Computed values

According to r²SCAN, the Ru-Rh-Pt-Al compound RuRh₂PtAl₄ (space group P4/mmm) has a volume of the conventional unit cell (Z = 1) of 107.4 Å³.
According to r²SCAN, BaNiO2 (space group Cmcm) has a volume of the conventional unit cell of 250.9 Å³ and a number of formula units Z of 4.
According to r²SCAN+rVV10, Ra3CeSe7 (space group Imm2) has a volume of the conventional unit cell of 719.2 Å³, a number of formula units Z of 2 and a volume per atom of 32.69 Å³.
At the SevenNet-l3i5 (machine-learned potential) level, the lead zirconium titanium oxide Pb₂ZrTiO₆ (space group P4mm) shows a volume of the conventional unit cell (10 atoms) of 143.8 Å³.
According to r²SCAN+rVV10, the barium gallium arsenide Ba₃GaAs₃ (space group Pnma) has a volume of the conventional unit cell (28 atoms) of 892.4 Å³.
According to optB86b-vdW, the potassium indium sulfide KInS₂ (space group C2/c) has a volume of the conventional unit cell (Z = 16) of 1788 Å³.
According to optB86b-vdW, the lutetium zirconium arsenide Lu₃ZrAs₄ (space group Cmmm) has a volume of the conventional unit cell (Z = 2) of 349.4 Å³.
At the r²SCAN+SOC level, Br4 Cl1 I1 In4 Rb2 (space group Cmmm) shows a volume of the conventional unit cell of 934.0 Å³ and a number of atoms in the cell of 24.
According to r²SCAN, the indium sulfide In₂S₃ (space group P2₁/m) has a volume of the conventional unit cell of 254.1 Å³ and a number of atoms in the cell of 10.
At the r²SCAN level, Cu2VBr5 (space group I4/m) shows a volume of the conventional unit cell of 383.8 Å³ and a number of formula units Z of 2.
According to r²SCAN, the gallium aluminum bismuth antimonide Ga₃Al₂Bi₃Sb₂ (space group C2) has a volume of the conventional unit cell (20 atoms) of 617.5 Å³.
According to HSE, In1 Sb1 Se2 (space group Cm) has a volume of the conventional unit cell of 231.7 Å³, a number of formula units Z of 2 and a volume per atom of 28.96 Å³.
At the MACE-MPA-0 (machine-learned potential) level, the platinum lead silicide Pt₂PbSi₂ (space group P6₃/mmc) shows a volume of the conventional unit cell of 186.7 Å³ and a number of formula units Z of 2.
According to GGA-PBEsol, K2Mg3Ga3 (space group R3m) has a volume of the conventional unit cell (hexagonal axes, Z = 3) of 550.1 Å³ and a volume per atom of 22.92 Å³.
At the r²SCAN level, the tantalum ruthenium phosphide TaRuP (space group Pnma) shows a volume of the conventional unit cell (12 atoms) of 167.8 Å³.
According to GGA-PBE, VN (space group P63/mmc) has a volume of the conventional unit cell (Z = 2) of 34.65 Å³.
According to DFT-LDA, ordered Ga₀.₅Al₀.₅N (space group P4/mmm) has a volume of the conventional unit cell of 35.15 Å³, a number of atoms in the cell of 4 and a volume per atom of 8.788 Å³.
According to PET-OMat-S+D3(BJ) (machine-learned potential), zinc-blende CdS (space group F-43m) has a volume of the conventional unit cell of 201.5 Å³ and a number of formula units Z of 4.
At the r²SCAN level, S5 Si1 Y7 (space group Cmcm) shows a volume of the conventional unit cell (52 atoms) of 1166 Å³.
At the r²SCAN+rVV10 level, LaIBr (space group Cmcm) shows a volume of the conventional unit cell of 401.6 Å³ and a number of atoms in the cell of 12.
At the revTPSS level, the gallium aluminum arsenide GaAl₃As₄ (space group P-43m) shows a volume of the conventional unit cell of 183.5 Å³ and a number of formula units Z of 1.
At the SevenNet-0+D3(BJ) (machine-learned potential) level, the lead aluminum tantalum oxide Pb₂AlTaO₆ (space group Fm-3m) shows a volume of the conventional unit cell (40 atoms) of 487.4 Å³.
At the r²SCAN level, Y4Si2O7N2 (space group P21/c) shows a volume of the conventional unit cell of 801.6 Å³ and a number of atoms in the cell of 60.
At the GGA-PBEsol level, Cu2 Ga3 Ni1 Sc2 Zr1 (space group Cm) shows a volume of the conventional unit cell (36 atoms) of 560.3 Å³.
According to HSE, the Hf-Rh-Zn compound HfRhZn₂ (space group Cmm2) has a volume of the conventional unit cell (8 atoms) of 128.9 Å³.
According to r²SCAN+D3(BJ), I2 Se2 Zr1 (space group C2/m) has a volume of the conventional unit cell (20 atoms) of 654.7 Å³.
According to r²SCAN+U, Bi2Cu(SeO3)4 (space group P21/c) has a volume of the conventional unit cell of 591.3 Å³ and a number of atoms in the cell of 38.
At the r²SCAN+D4 level, Cl1 O1 Tl1 (space group Pmmn) shows a volume of the conventional unit cell of 127.4 Å³ and a number of formula units Z of 2.
According to r²SCAN+U, the strontium iron oxide SrFe₂O₄ (space group P2₁/m) has a volume of the conventional unit cell (Z = 2) of 183.7 Å³ and a volume per atom of 13.12 Å³.
According to rev-vdW-DF2, the molybdenum bromide MoBr₃ (space group Pmmn) has a volume of the conventional unit cell of 453.4 Å³ and a number of atoms in the cell of 16.
According to GGA-PBEsol, the hafnium tantalum germanide Hf₃Ta₂Ge₃ (space group P6₃/mcm) has a volume of the conventional unit cell of 282.9 Å³, a number of atoms in the cell of 16 and a volume per atom of 17.68 Å³.
According to r²SCAN, Hf3MnN (space group Cmcm) has a volume of the conventional unit cell of 328.8 Å³, a number of formula units Z of 4 and a volume per atom of 16.44 Å³.